Simulation summary

Task: estimate the DFT-r2SCAN result for Hf₃₅Al₁₂N₂₅ (space group C2/m).
Answer: unit cell volume (Z = 2) 1968 Å³ and volume per atom 13.67 Å³

Task: estimate the DFT (LDA) result for beta-oxygen (space group R3̄m).
Answer: unit cell volume (hexagonal axes, 6 atoms) 92.73 Å³ and volume per atom 15.46 Å³

Q: What does DFT-PBEsol give for Lu3GaInN5 (space group Imm2)?
A: The cell volume is 248.1 Å³ and the number of formula units Z is 2.

Q: What does DFT-r2SCAN give for Ag₃V (space group Pm3̄m)?
A: The cell volume V is 69.21 Å³ and the number of formula units Z is 1.

Task: estimate the N12 result for Zn₄S₃Se (space group P4̄m2).
Answer: unit cell volume 159.9 Å³ and number of formula units Z 1

Task: estimate the DFT-HSE06 result for AlSc₃O (space group P6₃/mmc).
Answer: cell volume (10 atoms) 170.8 Å³

Task: estimate the DFT-PBEsol result for B1 hafnium(III) nitride.
Answer: unit cell volume (Z = 4) 91.22 Å³

Task: estimate the DFT-r2SCAN result for BaSr2Si6 (space group R-3).
Answer: unit cell volume (hexagonal axes) 654.1 Å³, number of formula units Z 3 and volume per atom 24.23 Å³

Q: What does r2SCAN+rVV10 give for SnPb₂SrCl₈ (space group Pmmm)?
A: The conventional cell volume (Z = 1) is 333.4 Å³.

Q: What does DFT-r2SCAN give for Ga₇ScN₈ (space group Cm)?
A: The cell volume V is 375.7 Å³ and the number of formula units Z is 2.

Task: estimate the DFT-PBE result for Au₅Co₉Rb (space group P6₃/mmc).
Answer: cell volume (30 atoms) 523.8 Å³ and volume per atom 17.46 Å³

Q: What does HISS give for Au4MnCu (space group P2/m)?
A: The unit-cell volume is 99.15 Å³ and the number of formula units Z is 1.

Task: estimate the DFT-PBEsol result for Ba2RuTaO6 (space group P4/mmm).
Answer: volume of the unit cell (10 atoms) 131.2 Å³ and volume per atom 13.12 Å³

Task: estimate the DFT-PBEsol result for In₅AgTe₈ (space group P4̄2m).
Answer: unit cell volume 478.1 Å³ and number of formula units Z 1

Task: estimate the r2SCAN+D3(BJ) result for 1T-hafnium(IV) telluride.
Answer: volume of the conventional unit cell (3 atoms) 92.11 Å³

Q: What does optB88-vdW give for ZrTiTe4 (space group P2/m)?
A: The unit cell volume is 174.8 Å³, the number of formula units Z is 1 and the volume per atom is 29.13 Å³.